Calculated properties

| Formula | Symmetry | Method | Isochore slope dP/dT at room temperature computed with a machine-learned force field [MPa/K] |
|---|---|---|---|
| YbCuAs | P63/mmc | PET-OMat | 0.99 |
| HfTi<sub>2</sub>C (hafnium titanium carbide) | Cmmm | PET-OMat | -0.65 |
| HfTi<sub>2</sub>N (hafnium titanium nitride) | Cmmm | PET-OMat | 3.00 |
| W2ReSi2 | P4/mbm | PET-OMAD | 2.33 |
| calcite-type AlBO<sub>3</sub> | - | PET-OMAD | 3.69 |
| LiBaSb (lithium barium antimonide) | P6<sub>3</sub>/mmc | PET-OMAD | 1.08 |
| HfO (hafnium oxide) | P-62m | PET-OMAD | 5.15 |
| Ho<sub>3</sub>MgC (holmium magnesium carbide) | Pm-3m | PET-OMat | 1.69 |
| TiTaOs<sub>2</sub> intermetallic | Fm-3m | PET-OMAD | 5.27 |
| ScF<sub>3</sub> (scandium fluoride) | Fd-3m | PET-OMAD | -0.48 |
| LiSrP (lithium strontium phosphide) | P6<sub>3</sub>/mmc | PET-OMAD | 1.67 |
| HfZr<sub>2</sub> intermetallic | P6/mmm | PET-OMAD | 2.58 |
| KCuMn<sub>2</sub>O<sub>6</sub> (potassium copper manganese oxide) | Cmcm | PET-OMat | 2.26 |
| Ba(OH)<sub>2</sub>·H<sub>2</sub>O | Pm | PET-MAD | 2.16 |
| LaCuO<sub>2</sub> (lanthanum copper oxide) | R-3m | PET-MAD | 1.21 |
| CsUSbO<sub>6</sub> | Imma | PET-OMat | 1.40 |
| 2H-CuInO<sub>2</sub> | P6<sub>3</sub>/mmc | PET-MAD | 1.47 |
| half-Heusler ScPtSb | F-43m | PET-OMAD | 3.16 |
| ScNi<sub>2</sub>Pb intermetallic | Fm-3m | PET-OMAD | 6.67 |
| antiperovskite Ni<sub>3</sub>ZnN | - | PET-OMAD | 6.47 |
| Yb<sub>2</sub>NiAg<sub>2</sub>Zn<sub>4</sub> intermetallic | Cm | PET-OMat | 4.86 |
| ordered Na<sub>0.5</sub>Li<sub>0.5</sub>Bi | P4/mmm | PET-OMAD | 2.30 |
| ordered Hf<sub>0.25</sub>Zr<sub>0.5</sub>Ti<sub>0.25</sub> | P-6m2 | PET-OMAD | 1.81 |